Calculated properties

With DFT-r2SCAN, we obtain for CrAlMgS4 (Imma) a hole mass along the a-axis of 0.55 m0, an effective mass of holes in the c direction of 4.2 m0 and a hole effective mass along the b axis of 14 m0.

Calculations on AgK2Rb3F6 (C2/m) with DFT-r2SCAN yield a hole effective mass along [10−1] of 11 m0.

Calculations on C14H10O8 (C2/c) with r2SCAN+rVV10 yield an effective mass of holes in the c direction of 1.5 m0 and a hole effective mass along the b axis of 2.5 m0.

Calculations on Ag2SeO4 (Fddd) with DFT-r2SCAN yield an effective mass of holes in the c direction of 3.5 m0, a hole mass along the a-axis of 3.5 m0 and a hole effective mass along the b axis of 5.6 m0.

Calculations on okayamalite (Ca2SiB2O7) with DFT-r2SCAN yield an in-plane (ab) hole effective mass of 6.5 m0 and an effective mass of holes in the c direction of 9.9 m0.

With DFT-r2SCAN, we obtain for ZnTiS3O12 (R3c) an in-plane (ab) hole effective mass of 46 m0 and an effective mass of holes in the c direction of 12 m0.

With DFT-r2SCAN, we obtain for CaBa2B2S6 (C2/m) a hole effective mass along the b axis of 0.47 m0, a hole eff. mass (7° from a) of 0.84 m0 and a hole effective mass mh* at 7° from the (001) normal of 22 m0.

With DFT-r2SCAN, we obtain for Y6Ca2BaO12 (P-6) an in-plane (ab) hole effective mass of 5.6 m0 and an effective mass of holes in the c direction of 7.0 m0.